Within r²SCAN, Ag4Cd8Pb (I4/mmm) is found to have a cell volume (26 atoms) of 546.0 Å³.